First-principles data

r2SCAN+rVV10 predicts that Rb2KTl3Cl6 [C2/m] has a phonon entropy at 50 K of 139 J/(mol K), a phonon entropy at 100 K of 293 J/(mol K), a phonon entropy at 200 K of 484 J/(mol K), a phonon entropy at 298 K of 599 J/(mol K), a phonon entropy at 600 K of 806 J/(mol K) and a phonon entropy at 1000 K of 959 J/(mol K).
r2SCAN meta-GGA gives Lu$_2$GeO$_5$ [C2/c, #15] a phonon entropy at 50 K of 15.2 J/(mol K), a phonon entropy at 100 K of 50.4 J/(mol K), a phonon entropy at 200 K of 118.4 J/(mol K), a phonon entropy at 298 K of 174.4 J/(mol K), a phonon entropy at 600 K of 293.6 J/(mol K) and a phonon entropy at 1000 K of 390.4 J/(mol K).
r2SCAN meta-GGA gives Y$_4$O$_4$S$_3$ [Amm2, #38] a phonon entropy at 50 K of 15 J/(mol K), a phonon entropy at 100 K of 64 J/(mol K), a phonon entropy at 200 K of 168 J/(mol K), a phonon entropy at 298 K of 254 J/(mol K), a phonon entropy at 600 K of 428 J/(mol K) and a phonon entropy at 1000 K of 563 J/(mol K).
r2SCAN+rVV10 predicts that Ag1 As2 Cs4 Cu1 [C2/m] has a phonon entropy at 50 K of 105.6 J/(mol K), a phonon entropy at 100 K of 212.0 J/(mol K), a phonon entropy at 200 K of 338.4 J/(mol K), a phonon entropy at 298 K of 416.0 J/(mol K), a phonon entropy at 600 K of 553.6 J/(mol K) and a phonon entropy at 1000 K of 655.2 J/(mol K).
r2SCAN+rVV10 gives barium trisulfide (BaS$_3$) [P$\bar{4}$2$_1$m, #113] a phonon entropy at 50 K of 16.4 J/(mol K), a phonon entropy at 100 K of 48.0 J/(mol K), a phonon entropy at 200 K of 98.0 J/(mol K), a phonon entropy at 298 K of 132.8 J/(mol K), a phonon entropy at 600 K of 198.8 J/(mol K) and a phonon entropy at 1000 K of 248.8 J/(mol K).
r2SCAN+rVV10 predicts that rubidium palladium telluride (Rb$_2$PdTe$_2$) [Immm, #71] has a phonon entropy at 50 K of 51.0 J/(mol K), a phonon entropy at 100 K of 114.0 J/(mol K), a phonon entropy at 200 K of 192.5 J/(mol K), a phonon entropy at 298 K of 240.5 J/(mol K), a phonon entropy at 600 K of 326.5 J/(mol K) and a phonon entropy at 1000 K of 390.0 J/(mol K).
r2SCAN meta-GGA gives LiCa2SiN3 [P21/c] a phonon entropy at 50 K of 4.9 J/(mol K), a phonon entropy at 100 K of 24.5 J/(mol K), a phonon entropy at 200 K of 73.5 J/(mol K), a phonon entropy at 298 K of 117.6 J/(mol K), a phonon entropy at 600 K of 219.1 J/(mol K) and a phonon entropy at 1000 K of 303.1 J/(mol K).
r2SCAN+U+rVV10 gives K$_2$Co(CO$_3$)$_2$·4H$_2$O [P2$_1$/c, #14] a phonon entropy at 50 K of 32 J/(mol K), a phonon entropy at 100 K of 104 J/(mol K), a phonon entropy at 200 K of 239 J/(mol K), a phonon entropy at 298 K of 347 J/(mol K), a phonon entropy at 600 K of 596 J/(mol K) and a phonon entropy at 1000 K of 821 J/(mol K).
r2SCAN+rVV10 predicts that C$_8$H$_{10}$N$_2$ [P2$_1$/c, #14] has a phonon entropy at 50 K of 22 J/(mol K), a phonon entropy at 100 K of 60 J/(mol K), a phonon entropy at 200 K of 126 J/(mol K), a phonon entropy at 298 K of 184 J/(mol K), a phonon entropy at 600 K of 340 J/(mol K) and a phonon entropy at 1000 K of 510 J/(mol K).
r2SCAN meta-GGA gives Ni$_2$Ga$_3$ intermetallic [P$\bar{3}$m1, #164] a phonon entropy at 50 K of 11.0 J/(mol K), a phonon entropy at 100 K of 47.0 J/(mol K), a phonon entropy at 200 K of 112.0 J/(mol K), a phonon entropy at 298 K of 157.0 J/(mol K), a phonon entropy at 600 K of 241.0 J/(mol K) and a phonon entropy at 1000 K of 304.0 J/(mol K).
r2SCAN+rVV10 predicts that Ag2HgGeTeS3 [Cm] has a phonon entropy at 50 K of 77.6 J/(mol K), a phonon entropy at 100 K of 152.8 J/(mol K), a phonon entropy at 200 K of 260.0 J/(mol K), a phonon entropy at 298 K of 332.8 J/(mol K), a phonon entropy at 600 K of 467.2 J/(mol K) and a phonon entropy at 1000 K of 568.0 J/(mol K).
r2SCAN meta-GGA predicts that MgHgO2 [R-3m] has a phonon entropy at 50 K of 10.4 J/(mol K), a phonon entropy at 100 K of 28.0 J/(mol K), a phonon entropy at 200 K of 62.8 J/(mol K), a phonon entropy at 298 K of 92.0 J/(mol K), a phonon entropy at 600 K of 153.2 J/(mol K) and a phonon entropy at 1000 K of 202.0 J/(mol K).